Calculated properties

Ta2Co3Au2 in R-3m, neutral Au vacancy, 28-atom cell, from the pure elements by DFT-PBEsol -> ΔE_f 1.97 eV
Ru6IrAg in P4/mmm, neutral Ir vacancy, 32-atom cell, from the pure elements by DFT (LDA) (remark: doubtful: it includes the strain energy of another functional's geometry) -> ΔE_f 4.34 eV
monoclinic Cd₅I₈ in P2/m, monoclinic, neutral missing Cd atom (v_Cd), Cd-rich by r2SCAN+rVV10 -> ΔE_f 0.78 eV
orthorhombic InGa₄P₄Sb in Imm2, orthorhombic, neutral missing Ga atom (v_Ga) (next to 3 P and 1 Sb), 30-atom cell, from the pure elements by r2SCAN+D4 -> ΔE_f 1.83 eV
RhSn2 in Cmce, neutral Sn vacancy, site 8f at 0 0.16 0.66, Sn-rich by DFT-r2SCAN -> ΔE_f 2.04 eV
C2H10Ce2F10N2 in C2/c, neutral H vacancy, site 8f at 0.06 0.02 0.64, H-rich by r2SCAN+rVV10 -> ΔE_f 0.56 eV
tetragonal Zr₃Te in P4₂/n, tetragonal, neutral missing Te atom (v_Te), Te-rich by DFT-r2SCAN -> ΔE_f 4.15 eV
orthorhombic Mg₂Ag₃In in Cmmm, orthorhombic, neutral C interstitial (Cᵢ), 36-atom cell, from the pure elements by PET-OMAD-S (machine-learned potential) -> ΔE_f 3.25 eV
Zr3Zn3N in Fd-3m, neutral N vacancy, N-rich by DFT-r2SCAN -> ΔE_f 4.42 eV
CdZn6S7 in C2, neutral Zn vacancy (site 3 of 3), 28-atom cell, from the pure elements by r2SCAN+D3(BJ)-ATM (remark: doubtful: it includes the strain energy of another functional's geometry) -> ΔE_f 4.71 eV
cubic Cs₂FeNiC₆N₆ in Fm3̄m, cubic, neutral N antisite on the C site (N_C), 32-atom cell, from the pure elements by DFT-r2SCAN -> ΔE_f 1.50 eV
Cu2CdSnSe4 in Pmn21, neutral Se vacancy, Se-rich by DFT-r2SCAN -> ΔE_f 1.86 eV
monoclinic Ba₂OsHO₆ in Cm, monoclinic, neutral missing O atom (v_O) (site 1 of 5), 30-atom cell, from the pure elements by r2SCAN+rVV10 (remark: not the ground state) -> ΔE_f 3.61 eV
cryolite-type sodium hexafluorovanadate(III), neutral missing F atom (Va_F), site 4e at 0.26 0.72 0.43, F-rich by r2SCAN+U -> ΔE_f 5.76 eV
trigonal KAg₃CdC₆N₆ in P312, trigonal, neutral missing N atom (v_N), 34-atom cell, from the pure elements by DFT-r2SCAN (remark: doubtful: it includes the strain energy of another functional's geometry) -> ΔE_f 5.62 eV
monoclinic LaAgGeTe₃ in P2₁/m, monoclinic, neutral missing Te atom (v_Te) (next to 1 Ag, 2 Ge and 3 La), 24-atom cell, from the pure elements by DFT-r2SCAN -> ΔE_f 2.42 eV
tetragonal RuCuAl₄ in P4/mmm, tetragonal, neutral Al antisite on the Cu site (Al_Cu), under +0.75% of biaxial strain in the (001) plane, 24-atom cell, from the pure elements by DFT-PBEsol (remark: doubtful) -> ΔE_f 0.80 eV
cubic sodium hydride in Fm3̄m, cubic, neutral missing Na atom (v_Na), 54-atom cell, H-rich by DFT-r2SCAN -> ΔE_f 2.94 eV
tetragonal NbMoPt₁₄ in P4/mmm, tetragonal, neutral missing Pt atom (v_Pt) (site 5 of 5), 32-atom cell, from the pure elements by DFT-PBEsol -> ΔE_f 1.58 eV
In5Ga3Te2Se6 in P3m1, neutral In-on-Se antisite (site 5 of 6), 48-atom cell, from the pure elements by PET-OMat-S+D3(BJ) (machine-learned potential) -> ΔE_f 2.11 eV
orthorhombic ordered Cd₀.₅Zn₀.₅S in Pmm2, orthorhombic, neutral O interstitial (Oᵢ), 24-atom cell, from the pure elements by MACE-MPA-0 (machine-learned potential) -> ΔE_f -0.18 eV
TiFeCoGa in F-43m, neutral Fe vacancy, 32-atom cell, from the pure elements by DFT-r2SCAN -> ΔE_f 0.63 eV
orthorhombic Ca₃Rh₂Ga₃ in Pnma, orthorhombic, neutral missing Ga atom (v_Ga), site 4c at 0.36 0.25 0.58, Ga-rich by DFT-r2SCAN -> ΔE_f 1.85 eV
monoclinic CuCd₂InSe₄ in Cm, monoclinic, neutral missing Se atom (v_Se), Se-rich by r2SCAN+rVV10 -> ΔE_f 2.06 eV